Computed values

When O4 Ta1 Y1 in Cmc2₁ is calculated with HSE06 hybrid DFT, the unit cell volume is 316.1 Å³ and the number of atoms in the cell is 24.
We ran EAM (force field) on Ta2Fe2MoNi in C2/m and found that its volume of the unit cell is 168.2 Å³ and its number of atoms in the cell is 12.